Simulation summary

When C₄₀H₁₆Br₂N₈O₂ (No. 5) is calculated with r2SCAN+rVV10 shifted to the HSE06 gap, the calculated blueshift of the absorption onset from the bandgap is 0.09 eV and the η_max of an ideal 0.5 μm thick solar cell (direct transitions only) is 19.0 %. We ran r2SCAN+rVV10 shifted to the HSE06 gap on UCa₂Rb₃Te₆ (No. 12) and found that its calculated blueshift of the absorption onset from the bandgap is 0.05 eV, its direct absorption onset at α = 10 μm⁻¹ is 1.76 eV, its direct contribution to the absorption coefficient at 589 nm is 8.7 per μm and its η_max of an ideal 0.5 μm thick solar cell (direct transitions only) is 28.7 %. When SrRuVO6 (P3) is calculated with r2SCAN shifted to the HSE06 gap, the calculated blueshift of the absorption onset from the bandgap is 0.05 eV, the direct absorption onset at α = 10 μm⁻¹ is 2.88 eV, the direct contribution to the absorption coefficient at 589 nm is 0.00 per μm and the η_max of an ideal 0.5 μm thick solar cell (direct transitions only) is 9.6 %. When Cs2Hg2CrBr4 (I4/mmm) is calculated with r2SCAN+rVV10 shifted to the HSE06 gap, the calculated blueshift of the absorption onset from the bandgap is 0.10 eV, the direct absorption onset at α = 10 μm⁻¹ is 2.39 eV, the direct contribution to the absorption coefficient at 589 nm is 0.00 per μm and the η_max of an ideal 0.5 μm thick solar cell (direct transitions only) is 13.3 %. When C9H10N4O4 (P-1) is calculated with r2SCAN+rVV10 shifted to the HSE06 gap, the calculated blueshift of the absorption onset from the bandgap is 0.01 eV, the direct absorption onset at α = 10 μm⁻¹ is 2.79 eV, the direct contribution to the absorption coefficient at 589 nm is 0.00 per μm and the η_max of an ideal 0.5 μm thick solar cell (direct transitions only) is 8.7 %. When beta-gallium sesquiselenide (No. 9) is calculated with r2SCAN shifted to the HSE06 gap, the calculated blueshift of the absorption onset from the bandgap is 0.15 eV, the direct absorption onset at α = 10 μm⁻¹ is 2.91 eV, the direct contribution to the absorption coefficient at 589 nm is 0.00 per μm and the η_max of an ideal 0.5 μm thick solar cell (direct transitions only) is 16.5 %. When NbTlOBr₄ (No. 5) is calculated with r2SCAN+rVV10 shifted to the HSE06 gap, the calculated blueshift of the absorption onset from the bandgap is 0.34 eV, the direct absorption onset at α = 10 μm⁻¹ is 2.53 eV, the direct contribution to the absorption coefficient at 589 nm is 0.49 per μm and the η_max of an ideal 0.5 μm thick solar cell (direct transitions only) is 16.1 %. When C₂₂H₃₀N₄O₂ (No. 2) is calculated with r2SCAN+rVV10 shifted to the HSE06 gap, the calculated blueshift of the absorption onset from the bandgap is 0.01 eV, the direct absorption onset at α = 10 μm⁻¹ is 2.45 eV, the direct contribution to the absorption coefficient at 589 nm is 0.00 per μm and the η_max of an ideal 0.5 μm thick solar cell (direct transitions only) is 13.0 %. We ran r2SCAN shifted to the HSE06 gap on GdLiSeS (No. 160) and found that its calculated blueshift of the absorption onset from the bandgap is 0.63 eV, its direct absorption onset at α = 10 μm⁻¹ is 3.53 eV, its direct contribution to the absorption coefficient at 589 nm is 0.00 per μm and its η_max of an ideal 0.5 μm thick solar cell (direct transitions only) is 2.7 %. We ran r2SCAN+rVV10 shifted to the HSE06 gap on Rb2ZrTeS2 (Cmcm) and found that its calculated blueshift of the absorption onset from the bandgap is 0.52 eV, its direct absorption onset at α = 10 μm⁻¹ is 2.71 eV, its direct contribution to the absorption coefficient at 589 nm is 0.40 per μm and its η_max of an ideal 0.5 μm thick solar cell (direct transitions only) is 13.4 %. When Na₈CmSi₆O₁₈ (No. 166) is calculated with r2SCAN shifted to the HSE06 gap, the calculated blueshift of the absorption onset from the bandgap is 0.58 eV, the direct absorption onset at α = 10 μm⁻¹ is 2.08 eV, the direct contribution to the absorption coefficient at 589 nm is 14 per μm and the η_max of an ideal 0.5 μm thick solar cell (direct transitions only) is 15.9 %. We ran r2SCAN+rVV10 shifted to the HSE06 gap on HgCsSbTe₃ (No. 36) and found that its calculated blueshift of the absorption onset from the bandgap is 0.32 eV, its direct contribution to the absorption coefficient at 589 nm is 16 per μm and its η_max of an ideal 0.5 μm thick solar cell (direct transitions only) is 18.6 %. When SnAg₂NaF₈ (No. 10) is calculated with r2SCAN+rVV10 shifted to the HSE06 gap, the calculated blueshift of the absorption onset from the bandgap is 0.03 eV and the direct absorption onset at α = 10 μm⁻¹ is 1.22 eV. When NpLiK₂Se₄ (No. 10) is calculated with r2SCAN+rVV10 shifted to the HSE06 gap, the calculated blueshift of the absorption onset from the bandgap is 0.15 eV, the direct absorption onset at α = 10 μm⁻¹ is 1.40 eV, the direct contribution to the absorption coefficient at 589 nm is 9.4 per μm and the η_max of an ideal 0.5 μm thick solar cell (direct transitions only) is 27.6 %. When Nb₂CaO₄ (No. 57) is calculated with r2SCAN shifted to the HSE06 gap, the calculated blueshift of the absorption onset from the bandgap is 0.36 eV, the direct absorption onset at α = 10 μm⁻¹ is 2.66 eV, the direct contribution to the absorption coefficient at 589 nm is 0.00 per μm and the η_max of an ideal 0.5 μm thick solar cell (direct transitions only) is 11.6 %. When ordered RbYbSb₀.₅P₀.₅ (No. 99) is calculated with r2SCAN+rVV10 shifted to the HSE06 gap, the calculated blueshift of the absorption onset from the bandgap is 0.14 eV, the direct absorption onset at α = 10 μm⁻¹ is 1.91 eV, the direct contribution to the absorption coefficient at 589 nm is 16 per μm and the η_max of an ideal 0.5 μm thick solar cell (direct transitions only) is 25.9 %. When WOsLiO₆ (No. 102) is calculated with r2SCAN shifted to the HSE06 gap, the calculated blueshift of the absorption onset from the bandgap is 0.20 eV, the direct absorption onset at α = 10 μm⁻¹ is 2.13 eV, the direct contribution to the absorption coefficient at 589 nm is 6.7 per μm and the η_max of an ideal 0.5 μm thick solar cell (direct transitions only) is 18.8 %. We ran r2SCAN+rVV10 shifted to the HSE06 gap on PtTb₇I₁₂ (No. 148) (remark: 4f levels left out) and found that its calculated blueshift of the absorption onset from the bandgap is 0.15 eV, its direct absorption onset at α = 10 μm⁻¹ is 1.15 eV, its direct contribution to the absorption coefficient at 589 nm is 17 per μm and its η_max of an ideal 0.5 μm thick solar cell (direct transitions only) is 11.5 %. When ScY₃Li₄S₈ (No. 166) is calculated with r2SCAN shifted to the HSE06 gap, the calculated blueshift of the absorption onset from the bandgap is 0.89 eV, the direct absorption onset at α = 10 μm⁻¹ is 3.88 eV, the direct contribution to the absorption coefficient at 589 nm is 0.00 per μm and the η_max of an ideal 0.5 μm thick solar cell (direct transitions only) is 1.3 %. We ran r2SCAN+rVV10 shifted to the HSE06 gap on Ca₃GeSe₄ (No. 25) and found that its calculated blueshift of the absorption onset from the bandgap is 0.00 eV, its direct absorption onset at α = 10 μm⁻¹ is 2.30 eV, its direct contribution to the absorption coefficient at 589 nm is 7.7 per μm and its η_max of an ideal 0.5 μm thick solar cell (direct transitions only) is 31.9 %. When CuMnIrO6 (C2/c) is calculated with r2SCAN+U shifted to the HSE06 gap, the calculated blueshift of the absorption onset from the bandgap is 0.02 eV, the direct absorption onset at α = 10 μm⁻¹ is 1.55 eV, the direct contribution to the absorption coefficient at 589 nm is 64 per μm and the η_max of an ideal 0.5 μm thick solar cell (direct transitions only) is 31.4 %. When PuCsHCl₆ (No. 1) is calculated with r2SCAN+rVV10 shifted to the HSE06 gap, the calculated blueshift of the absorption onset from the bandgap is 0.06 eV, the direct absorption onset at α = 10 μm⁻¹ is 3.99 eV, the direct contribution to the absorption coefficient at 589 nm is 0.00 per μm and the η_max of an ideal 0.5 μm thick solar cell (direct transitions only) is 5.2 %. We ran r2SCAN+rVV10 shifted to the HSE06 gap on ScAcNa₂Te₄ (No. 10) and found that its calculated blueshift of the absorption onset from the bandgap is 0.58 eV, its direct absorption onset at α = 10 μm⁻¹ is 2.56 eV, its direct contribution to the absorption coefficient at 589 nm is 0.36 per μm and its η_max of an ideal 0.5 μm thick solar cell (direct transitions only) is 14.6 %. We ran r2SCAN+rVV10 shifted to the HSE06 gap on ordered SnSe₀.₅S₁.₅ (No. 8) and found that its calculated blueshift of the absorption onset from the bandgap is 0.45 eV, its direct absorption onset at α = 10 μm⁻¹ is 2.74 eV, its direct contribution to the absorption coefficient at 589 nm is 0.51 per μm and its η_max of an ideal 0.5 μm thick solar cell (direct transitions only) is 14.9 %.